DFT results

## Ga4AlNAs4 (space group #160)
GFN1-xTB (tight binding) results
volume of the unit cell (hexagonal axes, 30 atoms): 637.6 Å³
volume per atom: 21.25 Å³

## tin monosulfide (SnS) (space group #187)
AM05 results
volume of the unit cell (Z = 1): 48.04 Å³

## RuRhNi (space group P3m1)
PET-OMat-S (machine-learned potential) results
volume of the unit cell (3 atoms): 39.10 Å³

## Zr2FePtAs2 (space group #122)
MACE-MPA-0 (machine-learned potential) results
volume of the unit cell: 435.0 Å³
number of atoms in the cell: 24

## t-tellurium
optB88-vdW results
volume of the unit cell: 104.0 Å³
number of atoms in the cell: 3

## PNH3Cl3 (space group #8)
r2SCAN+D4 results
volume of the unit cell: 265.3 Å³
number of formula units Z: 2

## NaAg3HfTe4 (space group #215)
SevenNet-l3i5 (machine-learned potential) results
volume of the unit cell (Z = 1): 299.7 Å³
volume per atom: 33.29 Å³

## Mg2CuZnO4 (space group #123)
r2SCAN meta-GGA results
volume of the unit cell: 74.93 Å³
number of formula units Z: 1

## Zn4TeSe3 (space group #160)
Stillinger-Weber (force field) results
volume of the unit cell (hexagonal axes): 583.1 Å³
number of atoms in the cell: 24

## cesium antimonide (Cs3Sb) (space group #221)
DFT (PBE) results
volume of the unit cell: 441.1 Å³
number of formula units Z: 1

## FeCo3Ni4B4 (space group #38)
DFT (PBEsol) results
volume of the unit cell: 203.1 Å³
number of formula units Z: 2
volume per atom: 8.462 Å³

## LiLa2RuO6 (space group #12)
HSEsol results
remark: not the ground state
volume of the unit cell: 233.6 Å³
number of atoms in the cell: 20

## Pb2TiSnO6 (space group #107)
SevenNet-0 (machine-learned potential) results
volume of the unit cell: 269.0 Å³
number of atoms in the cell: 20

## FePtNi2 (space group #25)
DFT (PBE) results
volume of the unit cell (4 atoms): 50.04 Å³

## Ga7P5Sb2 (space group R3m)
r2SCAN meta-GGA results
volume of the unit cell (hexagonal axes, 42 atoms): 947.1 Å³
volume per atom: 22.55 Å³

## Li2BiSbTe4 (space group #10)
r2SCAN+rVV10 results
volume of the unit cell: 229.4 Å³
number of formula units Z: 1
volume per atom: 28.67 Å³

## TiAu3 (space group #221)
MACE-MPA-0 (machine-learned potential) results
volume of the unit cell (4 atoms): 71.09 Å³
volume per atom: 17.77 Å³

## V2MoAu (space group P4/nmm)
r2SCAN meta-GGA results
volume of the unit cell (Z = 2): 118.9 Å³
volume per atom: 14.87 Å³

## HgGeZn2Te4 (space group #12)
r2SCAN meta-GGA results
volume of the unit cell (Z = 2): 407.1 Å³

## NaCo3O6 (space group Cmcm)
r2SCAN meta-GGA results
volume of the unit cell (40 atoms): 450.8 Å³

## MgZrO3 (space group R3c)
SG4 results
volume of the unit cell (hexagonal axes): 342.0 Å³
number of formula units Z: 6

## LaNiZnGe (space group #160)
OFR2 results
volume of the unit cell (hexagonal axes, 12 atoms): 230.7 Å³
volume per atom: 19.23 Å³

## RhSi (space group P21/c)
PBE0 results
volume of the unit cell: 103.4 Å³
number of atoms in the cell: 8

## ZrTi5Ga2C2 (space group #38)
SevenNet-l3i5 (machine-learned potential) results
volume of the unit cell: 296.8 Å³
number of formula units Z: 2
volume per atom: 14.84 Å³

## Ag2MnGaSe4 (space group Fmm2)
DFT (PBEsol) results
volume of the unit cell (Z = 4): 769.5 Å³

## Li4RuGa2 (space group R-3m)
r2SCAN meta-GGA results
volume of the unit cell (hexagonal axes, Z = 3): 305.8 Å³

## In2GaP2As (space group Cm)
DFT (PBEsol) results
volume of the unit cell: 292.4 Å³
number of atoms in the cell: 12

## Al2TeS4 (space group #136)
r2SCAN+rVV10 results
volume of the unit cell: 335.4 Å³
number of formula units Z: 2

## TiRh2Ga (space group #225)
HSE06 hybrid DFT results
volume of the unit cell: 223.2 Å³
number of atoms in the cell: 16
volume per atom: 13.95 Å³

## Ca2MgO3 (space group #164)
r2SCAN meta-GGA results
volume of the unit cell: 73.50 Å³
number of formula units Z: 1
volume per atom: 12.25 Å³

## Ni2AuGa (space group Cmmm)
PET-OMat-S (machine-learned potential) results
volume of the unit cell (8 atoms): 107.4 Å³

## BaPtSeO6 (space group #149)
MS1 results
volume of the unit cell: 132.0 Å³
number of formula units Z: 1